| Compound | Space group | Method | Energy per atom referenced to the Fm-3m structure [meV/atom] |
|---|---|---|---|
| ordered NiGa₀.₅Al₀.₅ | P6₃/mmc, #194 | PET-OMat-S (machine-learned potential) | 47.77 |